crystal	symmetry	case	theory	remark	result
V$_{2}$Te$_{9}$	C2/c	-	r²SCAN+rVV10	-	sizes of spin moments (with spin-orbit coupling, V) 1.53 μB
MgTa2Ru3	P4/mmm	-	DFT-r2SCAN	-	mean Bader basin volume (Mg) 5.3 Å³; mean Bader basin volume (Ta) 13.0 Å³; mean Bader basin volume (Ru) 20.8 Å³
PrNiRhAs$_{2}$	P4/nmm	compare: mixture	DFT-PBEsol	4f moments left out	largest moment on an atom in PBEsol 0.00 μB
Sr$_{2}$LaRh$_{9}$	R-3m	-	DFT-r2SCAN	-	field gradient Vzz (Sr) 0.18 ×10²¹ V/m²; field gradient's asymmetry (Sr) 0.00; quadrupole coupling size (Sr) 1.34 MHz; highest NQR line (Sr) 0.224 MHz; field gradient Vzz (La) 9.67 ×10²¹ V/m²; field gradient's asymmetry (La) 0.00